CaSnTe$_2$ in #123 / r²SCAN+rVV10 / density-of-states mass of conduction electrons: 0.44 mₑ / conduction band effective density of states N$_c$ at 300 K: 7.4e+18 cm^-3 / energy distance from the lowest conduction band to the next: 0.00 eV / effective mass (holes): 0.058 mₑ / hole DOS mass m$_{dh}$: 0.087 mₑ / effective density of states in the valence band at 300 K: 6.4e+17 cm^-3
C$_{16}$H$_{24}$N$_2$NiO$_{14}$S$_2$ in #2 / r²SCAN+rVV10 / density-of-states mass of conduction electrons: 6.4 mₑ / conduction band effective density of states N$_c$ at 300 K: 4e+20 cm^-3 / energy of the next same-spin conduction band above the lowest conduction band: 0.27 eV / separation between the spin-up and spin-down conduction band minima: 0.00 eV / effective mass (holes): 4.4 mₑ / hole DOS mass m$_{dh}$: 7.1 mₑ
orthorhombic GdMn$_2$O$_5$ / r²SCAN+U / density-of-states mass of conduction electrons: 4.4 mₑ / conduction band effective density of states N$_c$ at 300 K: 2.3e+20 cm^-3 / energy of the next same-spin conduction band above the lowest conduction band: 0.00 eV / effective mass (holes): 6.5 mₑ / hole DOS mass m$_{dh}$: 6.8 mₑ / effective density of states in the valence band at 300 K: 4.5e+20 cm^-3
Tl3Mg2USe6 in C2/m, #12 / r²SCAN+rVV10 / density-of-states mass of conduction electrons: 6.1 mₑ / conduction band effective density of states N$_c$ at 300 K: 3.8e+20 cm^-3 / energy of the next same-spin conduction band above the lowest conduction band: 0.02 eV / effective mass (holes): 0.95 mₑ / hole DOS mass m$_{dh}$: 1.5 mₑ / effective density of states in the valence band at 300 K: 4.4e+19 cm^-3
K$_2$LaHoS$_4$ in #10 / r²SCAN+rVV10 / density-of-states mass of conduction electrons: 0.88 mₑ / conduction band effective density of states N$_c$ at 300 K: 2.1e+19 cm^-3 / energy distance from the lowest conduction band to the next: 0.08 eV / effective mass (holes): 1.1 mₑ / hole DOS mass m$_{dh}$: 1.5 mₑ / effective density of states in the valence band at 300 K: 4.7e+19 cm^-3
W3MoTe8 in P-6m2 / r²SCAN+rVV10 / density-of-states mass of conduction electrons: 2.2 mₑ / conduction band effective density of states N$_c$ at 300 K: 8.1e+19 cm^-3 / energy distance from the lowest conduction band to the next: 0.11 eV / effective mass (holes): 0.90 mₑ / hole DOS mass m$_{dh}$: 1.5 mₑ / effective density of states in the valence band at 300 K: 4.5e+19 cm^-3
C$_6$H$_{11}$N$_9$O$_{10}$ in #4 / r²SCAN+rVV10 / density-of-states mass of conduction electrons: 17 mₑ / conduction band effective density of states N$_c$ at 300 K: 1.8e+21 cm^-3 / energy distance from the lowest conduction band to the next: 0.00 eV / effective mass (holes): 7.5 mₑ / hole DOS mass m$_{dh}$: 6.3 mₑ / effective density of states in the valence band at 300 K: 4e+20 cm^-3
K$_3$La$_2$CeO$_6$ in #12 / r²SCAN+U / density-of-states mass of conduction electrons: 1.2 mₑ / conduction band effective density of states N$_c$ at 300 K: 3.4e+19 cm^-3 / energy of the next same-spin conduction band above the lowest conduction band: 0.42 eV / separation between the spin-up and spin-down conduction band minima: 0.06 eV / hole DOS mass m$_{dh}$: 19 mₑ / effective density of states in the valence band at 300 K: 2.1e+21 cm^-3